YCuS₂ (#62) was studied in r²SCAN+rVV10, where its unit-cell volume equals 327.4 Å³ and its number of atoms in the cell equals 16. CsTlMgSnO4 (P4/nmm) was studied in HSE06, where its unit-cell volume (Z = 2) equals 275.0 Å³. Within r2SCAN, K4Sc14Se21 (C2/m) is found to have a unit-cell volume of 2014 Å³ and a number of formula units Z of 2. Within rMS-RPBEl, CaNi₃Si₂ (#191) is found to have a unit-cell volume of 84.18 Å³ and a number of formula units Z of 1. Within PBEsol, cubic perovskite TlNiF₃ (#221) is found to have a unit-cell volume of 66.52 Å³ and a number of formula units Z of 1. ordered Sc₀.₅In₀.₅N (#166) was studied in LDA, where its unit-cell volume (hexagonal axes, 12 atoms) equals 139.1 Å³. Within PET-MAD-S 1.6 (machine-learned potential), TiRu3P2 (Pmc21) is found to have a unit-cell volume (Z = 2) of 160.1 Å³. In₃Sb₃SeTe₅S₃ (#8) was studied in PBE+D3, where its unit-cell volume (Z = 2) equals 859.8 Å³. Within PET-MAD-S 1.6 (machine-learned potential), ordered Ba₀.₅Sr₀.₅AuAs₀.₅P₀.₅ (#20) is found to have a unit-cell volume of 611.5 Å³, a number of atoms in the cell of 24 and a volume per atom of 25.48 Å³. ZrAu2 (I4/mmm) was studied in PBE, where its unit-cell volume (6 atoms) equals 114.8 Å³. Within r2SCAN, AcAg₂Ge₂ (#139) is found to have a unit-cell volume (Z = 2) of 220.3 Å³. Within PET-OMAD-S (machine-learned potential), carbon (C) (#227) is found to have a unit-cell volume of 44.91 Å³, a number of atoms in the cell of 8 and a volume per atom of 5.613 Å³. W₂SiGe (#25) was studied in PBE, where its unit-cell volume equals 62.45 Å³ and its number of formula units Z equals 1. Within AM05, Mo₂BP (#194) is found to have a unit-cell volume (8 atoms) of 100.7 Å³ and a volume per atom of 12.58 Å³. MgSn₂S₃ (#139) was studied in PET-OMAD-S (machine-learned potential), where its unit-cell volume equals 265.8 Å³, its number of atoms in the cell equals 12 and its volume per atom equals 22.15 Å³. Within PBEsol, Mg₂SiGeN₄ (#7) is found to have a unit-cell volume of 179.4 Å³, a number of formula units Z of 2 and a volume per atom of 11.21 Å³. MgPd₆Ga (#123) was studied in PBEsol, where its unit-cell volume equals 117.0 Å³ and its number of atoms in the cell equals 8. SrGe2Si2 (P-3m1) was studied in r2SCAN, where its unit-cell volume (5 atoms) equals 114.6 Å³. MgCu₄Sn (#216) was studied in r2SCAN, where its unit-cell volume (24 atoms) equals 341.3 Å³ and its volume per atom equals 14.22 Å³. MnCuGe (#216) was studied in r2SCAN, where its unit-cell volume (Z = 4) equals 188.3 Å³ and its volume per atom equals 15.69 Å³. Within PBEsol, Ir₃Pt₂Al₅ (#123) is found to have a unit-cell volume of 137.7 Å³, a number of formula units Z of 1 and a volume per atom of 13.77 Å³. Within PBE, NbZrN₂ (#187) is found to have a unit-cell volume (Z = 1) of 45.99 Å³ and a volume per atom of 11.50 Å³. Within r²SCAN+D3(BJ), titanium(III) oxide chloride (TiOCl) (#59) is found to have a unit-cell volume (Z = 2) of 96.38 Å³. Within PET-OMat-S (machine-learned potential), Mn₂CSb (#194) is found to have a unit-cell volume (8 atoms) of 104.8 Å³ and a volume per atom of 13.10 Å³.